First-principles data

Formula  Space group  System  Theory  Remark  Result  experiment
BiScO4  C2/c  -  HSE  -  calculated Eg (direct) 2.60 eV; density ρ 7.36 g cm⁻³; E_hull (compound itself excluded from the hull) 113 meV per atom  -
Zn8Al  I4/mmm  -  r²SCAN  -  lightness (L*) 95; CIELAB a* (+ red, − green) 3; colour coordinate b* 11; CIE 1976 a,b chroma 11  -
Sr2Pt4P3  I-4m2  -  r²SCAN  -  C_abs/V of a small sphere in water (400–700 nm) 18 μm²/μm³; C_abs/V of a small sphere in water (700–1350 nm) 6.9 μm²/μm³  -
Hf5S8Se2  P3m1  point defect V_Se^× (site 2 of 2), 45-atom cell  LDA  -  net magnetic moment of the simulation cell (spin only) 0.001 μB; largest atomic spin magnetic moment 0.000 μB  -
K4Fe2O5  P21/c  -  r2SCAN+U  -  iron electric field gradient (Vzz) -4.62 ×10²¹ V/m²; electric field gradient asymmetry η at the iron nucleus 0.78  -
La2Pd3Cu  Pmm2  -  r²SCAN  -  DOS(EF) 0.43 per eV per atom  -
RbPmTe2  R-3m  -  r2SCAN+rVV10  4f levels left out  ΔE_hull 0.0 meV per atom; density ρ 5.25 g cm⁻³; energy of formation including the spin-orbit interaction -1.658 eV atom⁻¹  -
Sr2PtSbO6  C2/m  (1 0 0)-oriented surface, Sr-terminated, with O beneath, from the bulk band edges  r²SCAN  The ionisation energy lies outside the usual range, so it may be wrong  surface ionization potential 1.5 eV  -
Rb2CoPt2S4  C2/m  -  r2SCAN+rVV10  -  VB1–VB2 splitting in the spin channel of the VBM 0.36 eV  -
C18H18Cl2O  P-1  -  r2SCAN+rVV10 shifted to the HSE06 gap  -  long-wavelength refractive index 1.76; optical permittivity ε_opt 3.09; 589 nm refractive index 1.79; long-wavelength birefringence 0.151; optical anisotropy Δn (589 nm) 0.171; Vd 29  -
Mn2RhI6  C2/m  -  r2SCAN+U+rVV10  -  ΔE_hull 62 meV per atom; density ρ 5.52 g cm⁻³; energy of formation including the spin-orbit interaction -0.591 eV atom⁻¹  -
NiSn  P63/mmc  -  r²SCAN  -  average Bader charge of Ni -0.43 e; average Bader charge of Sn 0.43 e  -
Ni6Sn2B  Fm-3m  -  r²SCAN  -  mean Bader basin volume V_Bader of Ni 11.5 Å³; mean Bader basin volume V_Bader of Sn 15.8 Å³; mean Bader basin volume V_Bader of B 6.8 Å³  -
C8H2F4O4  C2/m  at 4.5 GPa  LDA  doubtful  hole effective mass (harmonic mean over directions) 4.052 m_0  -
SnSi3Ge6  Cm  -  r²SCAN  -  lowest optical phonon frequency at Γ (imaginary shown as negative) 70.15 cm-1  -
InSb0.978N0.022  F-43m  random substitutional alloy  HSE  -  calculated Eg^SOC 0.00 eV; calculated band gap bowing parameter 10.46 eV; optical bowing coefficient including spin–orbit interaction 10.13 eV  -
CsNaHfTe3  Cmcm  -  r²SCAN  -  net magnetic moment μ 0.0 Bohr magnetons per atom  -
TiPt2Al  P4/mmm  -2% biaxial strain in the (001) plane  SCAN  doubtful  E_strain 7.374 meV per atom  -
In0.25Al0.75P/AlAs0.75P0.25 on AlAs(001)  -  -  HSE06 + SOC  -  CBO (AlAs0.75P0.25 − In0.25Al0.75P) 0.083 eV; VBO (In0.25Al0.75P − AlAs0.75P0.25) -0.187 eV; calculated Eg(In0.25Al0.75P) 2.022 eV; calculated Eg(AlAs0.75P0.25) 1.919 eV  -
Li7Hf14N18  P-3  -  r²SCAN  -  bulk modulus B0 158 GPa  -
melt-quenched amorphous Si0.54K0.3B0.08Na0.08O1.39  -  -  r2SCAN+rVV10  a learned potential made the glass  dielectric constant (electronic part) 2.16; static dielectric constant (electronic + ionic) 6.52  -
CrPd2Cu2  C2/m  -  r²SCAN  -  mean Bader basin volume V_Bader of Cr 10.8 Å³; mean Bader basin volume V_Bader of Pd 16.4 Å³; mean Bader basin volume V_Bader of Cu 12.1 Å³  -
Ni4O(PO4)2  P21/c  -  r2SCAN+U  -  volume 10 Å3/atom  -
Bi2MoO6  I-42m  -  HSE  -  density ρ 7.215 g cm⁻³; avg. NN distance rNN 2.028 Å; lattice constant a 4.207 Å; lattice parameter c 15.86 Å; average distance from the Bi site to its 6 nearest neighbors 2.381 Å  Bi2MoO6 (koechlinite, Pca21): density = 8.281 g/cm³ (X-ray density)
CuAu-ordered InAlAs2  P-4m2  at 600 K  r2SCAN+rVV10  -  phonon thermal conductivity along the a axis 11 W/(m·K); κph ∥ b 11 W/(m·K); c-axis phonon thermal conductivity kph 8.4 W/(m·K)  -
dicalcium germanide  Pnma  -  r2SCAN + SOC  The undoped crystal's own electrons and holes change the coefficient by 10 μV/K or more up to 10¹⁸ per cm³ at 600 K and up to 10¹⁹ at 900 K, and the second set's often at heavier doping and lower temperature too. Those values, of which some even have their sign reversed, hang on the gap, and on giving electrons and holes the same relaxation time. r2SCAN usually makes a gap too narrow. HSE06 gives these bands a gap of 0.74 eV  intrinsic thermopower at 300 K with a scattering rate proportional to the density of states -672 uV/K; intrinsic thermopower at 600 K with a scattering rate proportional to the density of states -373 uV/K; intrinsic thermopower at 900 K with a scattering rate proportional to the density of states -250 uV/K  -
CoSi2 on Si(111), with segregated Ca  -  -  r2SCAN with HSE06 band edges  this method failed its lab check  electron Schottky barrier 0.55 eV; hole Schottky barrier 0.57 eV  -
Rb3UNp2S6  C2/m  -  r2SCAN+rVV10  -  electron effective mass along [100] 0.28 m_0; effective electron mass in the b direction 0.29 m_0; effective mass of electrons along the ab-plane normal 0.75 m_0  -
CaZnGe2  P21/m  -  r²SCAN  -  interband contribution to ε2 at 3 eV 18; interband contribution to ε2 at 5 eV 7.8  -
Ba2RhRuO6  C2/m  -  r²SCAN  -  Ru–O nearest-neighbor distance 1.97 Å; Rh–O nearest-neighbor distance 2.05 Å; Ba–O nearest-neighbor distance 2.71 Å  -
Cu2ZnGeTeS3  Cm  (010) surface, ending in Cu over S, from the bulk band edges  r²SCAN  -  surface ionization potential 5.5 eV  -
MnNiAs  Pnma  -  r²SCAN  -  site-resolved magnetic moment (Mn) 3.92 μB; site-resolved magnetic moment (Ni) 0.04 μB; site-resolved magnetic moment (As) -0.05 μB  -